C15H12N4S (P-1) / r²SCAN + SOC / band gap Eg including spin-orbit coupling (r2SCAN): 2.51 eV
SbNS2F6 (C2/m) / r²SCAN + SOC / band gap Eg including spin-orbit coupling (r2SCAN): 2.72 eV
Ba2Cu2ZrS5 (C2/m) / r²SCAN + SOC / band gap Eg including spin-orbit coupling (r2SCAN): 0.33 eV
Sr2LuSbO6 (C2/m) / r²SCAN + SOC / band gap Eg including spin-orbit coupling (r2SCAN): 4.22 eV